Computed values

| crystal | symmetry | method | result |
|---|---|---|---|
| Co$_{4}$Ge$_{6}$Mn$_{3}$ | Cmm2, No. 35 | r²SCAN | volume of the conventional unit cell 345.0 Å³; number of formula units Z 2; volume per atom 13.27 Å³ |
| AsGa$_{2}$N | Pmn2$_{1}$, No. 31 | PBEsol | volume of the conventional unit cell 130.2 Å³; number of formula units Z 2 |